Computed values

1. PbGeO3 (space group R-3): AMSET without the carriers' screening of phonons (r2SCAN's bands fitted to HSE06's, with spin-orbit coupling) fraction of hole scattering due to polar phonons in the pure crystal at 900 K 98 %, thermoelectric power factor (PF) anisotropy ratio, best/worst axis, with hole doping optimized for the best axis (AMSET, T = 900 K) 1.5, maximum p-type power factor along the best axis at 900 K from AMSET 7.3 μW/(cm K²), AMSET electrical conductivity at 900 K for a hole concentration of 10¹⁹ cm⁻³ 6 S/cm, μp from AMSET at 900 K and 10¹⁹ holes/cm³ 4 cm² V⁻¹ s⁻¹
2. Pb₄SrS₅ (space group Immm): r2SCAN shifted to the HSE06 gap with spin–orbit coupling long-wavelength refractive index 3.54, electronic part of the relative permittivity (εel) 12.6, refractive index at 589 nm 4.30, birefringence in the long-wavelength limit 0.284, Δn at 589 nm 0.653, direct absorption onset at α = 1 μm⁻¹ 0.95 eV
3. scheelite-type calcium molybdate(001) surface (space group I4₁/a), film 5.7 angstroms in thickness: WC surface electron affinity χ 3.69 eV
4. WNbTa (space group Cmcm): r2SCAN ρλ along the worst axis 11.1 ×10⁻¹⁶ Ω m²
5. sodium antimony disulfide (space group R3m): r2SCAN hole effective mass (harmonic mean over directions) 0.784 m₀
6. C₃H₉Cl₂PPt (space group P2₁/c): r2SCAN+rVV10 computed E_gap 2.92 eV
7. Y₈Te₃Se₃S (space group R-3m): r2SCAN+rVV10 width of the hyperbolic region 0.00 eV, interband ε2 averaged over 800–2500 nm 31
8. PdSr₂Ba₂ (space group P4/mmm): PET-OMat-S (machine-learned potential) second-order elastic constant C44 7.23 GPa, ν_VRH 0.281, longitudinal wave velocity of the polycrystalline aggregate 2.774 km s⁻¹, polycrystalline transverse sound velocity 1.530 km s⁻¹, Debye temperature derived from elastic moduli 138.5 K
9. C₁₆H₁₀ClNO₂ (space group P-1): r2SCAN+rVV10 energy separation between the two highest valence bands 0.08 eV
10. MoWS₃Se (space group P3m1), uniaxial strain ∥ [0001]: +1.2%: rev-vdW-DF2 (remark: without LO-TO splitting) ω_max(Γ) 454 cm-1
11. AlGaN₂ (space group Pmc2₁): r2SCAN gallium 4s occupation number per atom 0.7, occupied Ga 4s band center relative to the valence band maximum -6.94 eV, gallium 4p occupation number per atom 0.9, occupied Ga 4p band center relative to the valence band maximum -2.92 eV, aluminum 3p occupation number per atom 0.8, occupied Al 3p band center relative to the valence band maximum -3.06 eV
12. Bi₃Ga₃Y₁₀ (space group P-62m): r2SCAN Y 4d partial density of states at the Fermi level per eV per Y atom 0.64, Ga 4s partial density of states at the Fermi level per eV per Ga atom 0.005, Ga 4p partial density of states at the Fermi level per eV per Ga atom 0.15, Bi 6s partial density of states at the Fermi level per eV per Bi atom 0.006, Bi 6p partial density of states at the Fermi level per eV per Bi atom 0.054